1. C18H20MnN4O6S2 (space group P-1): r²SCAN+rVV10 energy above the ground-state hull 191 meV/atom, cohesive energy 4.87 eV atom⁻¹, calculated density 1.67 g/cm³
2. cubic HfO6SnSr2 (space group Fm-3m): r2SCAN energy above the ground-state hull 29 meV/atom, cohesive energy 6.08 eV atom⁻¹, calculated density 6.91 g/cm³, formation energy with SOC -3.046 eV atom⁻¹